DFT results

PBEsol run on Al2GaInN4 [#111] finished: conventional cell volume = 94.55 Å³, number of atoms in the cell = 8